Calculated properties

PBEsol+SOC predicts that MnRh2Ga (I4/mmm) (remark: another spin order may be lower) has a magnetic moment of 4.11 μB per formula unit.
GGA-PBE gives Ba2LuWO6 (Fm-3m) a magnetic moment per formula unit of 0.00 μB.
r2SCAN+rVV10 predicts that MnVO4 (P-1) has a net moment of 0.00 μB/formula unit.
r2SCANh gives NaFeO2 (Pna21) (remark: in its own antiferromagnetic order) a total magnetic moment per formula unit of 0.00 μB.
r2SCAN+U+rVV10 gives Magnéli phase V5O9 a total spin moment per formula unit of 7.0 μB.
r²SCAN gives Li3TaO4 (Pmn21) a magnetic moment of 0.00 μB per formula unit.
B3PW91 predicts that GdSCl (P4/nmm) (remark: another spin order may be lower) has a total magnetic moment of 7.00 μB per formula unit.
r²SCAN predicts that CsReH7 (P4/mmm) has a magnetic moment of 0.00 μB/formula unit.
r²SCAN predicts that LiLa3Mg2Ag3As6 (R3) has a net moment of 0.00 μB/formula unit.
GGA-PBEsol gives Ti6Nb3FeCo2 (Cmmm) (remark: another spin order may be lower) a net magnetic moment of 1.03 μB/formula unit.
r²SCAN gives MgSb2Se2S2 (C2/m) a total magnetic moment of 0.00 μB/formula unit.
r²SCAN predicts that Sr2MnO3 (Immm) has a net moment of 3.52 μB/formula unit.
r2SCAN+rVV10 predicts that LaCd3As3 (Ama2) has a net magnetic moment of 0.00 μB/formula unit.
r²SCAN gives cubic Rb3Bi (Fm-3m) a total magnetic moment of 0.00 μB/formula unit.
DFT-LDA gives FeIr7 (Fm-3m) (remark: not the ground state) a M_tot per f.u. of 2.44 Bohr magnetons.
r2SCAN+rVV10 gives CaMg5Sb2As2 (P-3m1) a magnetic moment of 0.00 μB/formula unit.
r2SCAN+rVV10 predicts that Al4Sb2Te2Se (Cc) has a magnetic moment of 0.00 μB/formula unit.
r²SCAN predicts that Y6C2N (C2/m) has a magnetic moment of 0.91 μB per formula unit.
GGA-PBEsol predicts that ReAu5 (Amm2) (remark: another spin order may be lower) has a total spin moment of 0.62 μB/formula unit.
r²SCAN predicts that LiNi3B (Pm-3m) has a total magnetic moment of 0.00 μB per formula unit.
r²SCAN predicts that PrAgZnAs2 (P3m1) (remark: 4f moments left out) has a magnetic moment per formula unit of 0.00 μB.
r²SCAN predicts that CrNi2B4 (Immm) has a total spin moment per formula unit of 0.00 μB.
r2SCAN+rVV10 predicts that Ba3PtO (Cmcm) has a total magnetic moment per formula unit of 0.00 μB.
GGA-PBEsol predicts that Mn6BSi2 (P-62m) has a total magnetic moment of 7.19 μB per formula unit.
r2SCAN-L gives W3Mn (Cmmm) (remark: another spin order may be lower) a net moment of 1.72 μB/formula unit.
r²SCAN predicts that Hf2TiN2 (R-3m) has a net moment per formula unit of 0.00 μB.
r²SCAN predicts that Mg3Ni2In12 (I4/mmm) has a total spin moment of 0.00 μB per formula unit.
r²SCAN gives HoCr4Al8 (I4/mmm) (remark: 4f moments left out) a total spin moment of 0.00 μB per formula unit.
GGA-PBEsol predicts that Sc2TiMnRh2 (P-3m1) (remark: the magnetic order is undecided) has a total magnetic moment of 0.27 μB per formula unit.
GGA-PBE gives Ba2FeNbO6 (P4/mmm) (remark: other calculations of this phase find no net moment) a magnetic moment of 4.22 μB/formula unit.
r²SCAN gives Ac3S4 (Cmmm) a magnetic moment of 0.00 μB per formula unit.
r²SCAN gives Ba2Ni2Ga3Ge (Cm) a magnetic moment of 0.00 μB/formula unit.